First-principles data

## CeNi2Ge2 (I4/mmm)
r2SCAN meta-GGA results
conventional cell volume (10 atoms): 166.6 Å³
volume per atom: 16.66 Å³

## TaCu2 (Fd-3m)
MACE-MPA-0 (machine-learned potential) results
conventional cell volume: 328.0 Å³
number of formula units Z: 8

## V7Ge (I4/mmm)
PET-MAD-S 1.6 (machine-learned potential) results
unit cell volume: 215.3 Å³
number of atoms in the cell: 16
volume per atom: 13.45 Å³

## B20 MnSi
revTPSS results
cell volume: 89.60 Å³
number of atoms in the cell: 8